{"compound": "ordered Hf0.5Zr0.5O2", "space_group": "Pc, No. 7", "system": "(La_Zr + Si_Hf) complex, modeled as an ordered alloy", "method": "PBE0", "remark": "the host may rearrange around La_Zr–Si_Hf(+1)", "binding energy of the complex (energy released on pairing) for La_Zr× + Si_Hf• → (La_Zr–Si_Hf)• [eV]": 0.90}
{"compound": "m-zirconium dioxide", "system": "(Si_Zr + Sr_Zr) complex", "method": "DFT (r2SCAN)", "remark": "the host may rearrange around Si_Zr–Sr_Zr(0); the host may rearrange around Sr_Zr(0); a level of Si_Zr–Sr_Zr may be missing", "binding energy of the complex (energy released on pairing) for Si_Zr× + Sr_Zr× → (Si_Zr–Sr_Zr)× [eV]": 1.62}